{"compound": "Pt3PdTi2", "space_group": "Cmmm, orthorhombic", "method": "DFT (r2SCAN)", "elastic stiffness constant C44 [GPa]": 110, "elastic stiffness constant C55 [GPa]": 123, "elastic stiffness constant C66 [GPa]": 111}
{"compound": "BaSr5Te6", "space_group": "C2/m", "method": "r²SCAN+rVV10 and r²SCAN", "hole–LO-phonon Fröhlich coupling α_h": 1.74, "hole polaron binding energy [meV]": 35, "polaronic hole mass [m_e]": 0.86, "⟨ħω_LO⟩ [meV]": 20}
{"compound": "Pmmn Ag3Sn(100) on P63mc AlN(10-10)", "method": "r²SCAN+rVV10", "minimum atom–atom distance between film and substrate [angstrom]": 2.21, "interface dipole (ID) [eV]": 0.32}
{"compound": "VRh6Ir2", "space_group": "C2/m", "method": "DFT (r2SCAN)", "unscreened intraband plasma energy [eV]": 5.52, "smallest principal Drude plasma energy ħω_p [eV]": 4.47, "lowest volume plasmon energy E_p [eV]": 9.70, "plasmonic figure of merit −ε′/ε″ at 633 nm": 0.57, "solar absorptivity of the opaque material [%]": 22, "luminous transmittance of a 10 nm thick film [%]": 8}
{"compound": "VOCl", "space_group": "Pmmn, orthorhombic", "method": "r²SCAN+D3", "remark": "in its own antiferromagnetic order", "magnetization M [Bohr magnetons per atom]": 0.00}
{"compound": "Au2CoF8", "space_group": "C2/m, monoclinic", "method": "r²SCAN+U+rVV10", "spontaneous magnetization [T]": 0.31, "spin polarization of the density of states at the Fermi level [%]": -3}
{"compound": "La2NiCu3Sb4", "space_group": "P-4m2", "method": "DFT (r2SCAN)", "electric field gradient (EFG) V_zz at lanthanum nuclei [×10²¹ V/m²]": -1.73, "La-site field-gradient asymmetry parameter": 0.98, "modulus of the lanthanum nuclear quadrupole coupling e²Qq/h [MHz]": 8.61, "highest La NQR frequency [MHz]": 1.65, "electric field gradient (EFG) V_zz at nickel nuclei [×10²¹ V/m²]": -0.57, "Ni-site field-gradient asymmetry parameter": 0.00}
{"compound": "Ca5Zr3F22", "space_group": "P21212", "method": "DFT (r2SCAN)", "bulk/shear modulus ratio": 2.22, "longitudinal sound velocity [km s⁻¹]": 6.02, "shear sound velocity [km s⁻¹]": 3.19, "average sound speed v_avg [km s⁻¹]": 3.57, "θ_D [K]": 462, "minimum lattice thermal conductivity κ_min [W m-1 K-1]": 1.3}
{"compound": "Na4Ga4As3P", "space_group": "P1", "method": "DFT (r2SCAN)", "CBM effective mass [m_e]": 0.15}
{"compound": "Al2Co7Sc3", "space_group": "R-3m, rhombohedral", "method": "DFT (r2SCAN)", "average volume per atom [Å3/atom]": 13.8}
{"compound": "Sb41Se59 glass", "method": "DFT (r2SCAN)", "remark": "a learned potential made the glass", "ε(0)": 28.809}
{"compound": "Ag2HgSiSe3Te", "space_group": "Cm", "system": "-0.75% biaxial strain in the (001) plane", "method": "PET-OMat-S (machine-learned potential)", "strain energy [meV/atom]": 0.377, "⟨σ_∥⟩ (tension positive) [GPa]": -0.308}
{"compound": "CrTeSe", "space_group": "C2/m", "method": "r²SCAN+rVV10", "Fermi-level density of states [per eV per atom]": 0.49}
{"compound": "Hg2Ag4CaSr5", "space_group": "C2/m, monoclinic", "system": "constrained to the Sr5CaAg4Zn2 lattice", "method": "DFT-PBEsol", "frequency of the lowest Γ-point optical mode (negative values denote imaginary frequencies) [cm⁻¹]": 28.57}
{"compound": "CdMgTe2", "space_group": "R3m, rhombohedral", "system": "Mg vacancy defect (Vac_Mg)", "method": "r²SCAN+rVV10 with HSE06 band edges", "(-/2-) CTL above the VBM [eV]": 1.05, "(-/2-) CTL below the CBM [eV]": 1.17}
{"compound": "AlBaGeH", "space_group": "P3m1, trigonal", "system": "ε_[0001] = +0.5%, uniaxial", "method": "DFT (LDA)", "hole effective mass (harmonic mean over directions) [m_e]": 0.618, "strain energy [meV/atom]": 0.050, "stress along the uniaxial loading direction (positive for tension) [GPa]": 0.244}